Computed values

Sc3PdGa2 (P4/mmm) by r²SCAN -> conventional cell volume 110.4 Å³, number of formula units Z 1
CsCuCl3 (C2/c) by r2SCAN+U+rVV10 -> conventional cell volume 526.0 Å³, number of atoms in the cell 20
Pt₄Ag₃ (I4/mmm) by MACE-MPA-0 (machine-learned potential) -> conventional cell volume 231.3 Å³, number of formula units Z 2, volume per atom 16.52 Å³
MnHgSSe (Cm) by HSE (remark: not the ground state) -> conventional cell volume 414.7 Å³, number of atoms in the cell 16, volume per atom 25.92 Å³
Tc₂O₅F₄ (P-1) by r2SCAN+rVV10 -> conventional cell volume (Z = 2) 284.2 Å³, volume per atom 12.92 Å³
Al₂Cu₂Ag (Cm) by GGA-PBEsol -> conventional cell volume 137.4 Å³, number of formula units Z 2
rutile HfO₂ (P4₂/mnm) by GGA-PBEsol -> conventional cell volume 75.28 Å³, number of atoms in the cell 6
TaKF₆ (Fm-3m) by SCAN -> conventional cell volume 739.0 Å³, number of formula units Z 4
AgSi (Immm) by MACE-MPA-0 (machine-learned potential) -> conventional cell volume 145.3 Å³, number of atoms in the cell 8
Ga₂InN₃ (Cmc2₁) by GGA-PBEsol -> conventional cell volume (24 atoms) 301.9 Å³
CsLi₂O₃H₃ (P2₁/m) by r²SCAN -> conventional cell volume (18 atoms) 204.1 Å³
TiHfO (Cmmm) by r²SCAN -> conventional cell volume 165.7 Å³, number of atoms in the cell 12, volume per atom 13.81 Å³
Ga₂Ti₆Se (Fm-3m) by MACE-MPA-0+D3(BJ) (machine-learned potential) -> conventional cell volume 618.7 Å³, number of formula units Z 4
Tl₂Ni₃S₂ (P6₃mc) by r²SCAN -> conventional cell volume 286.2 Å³, number of atoms in the cell 14, volume per atom 20.44 Å³
Sn3Si3N8 (R3) by r²SCAN -> conventional cell volume (hexagonal axes) 511.1 Å³, number of formula units Z 3
Ra3Fe4CrO12 (C2) by r2SCAN+U -> conventional cell volume 686.8 Å³, number of atoms in the cell 40, volume per atom 17.17 Å³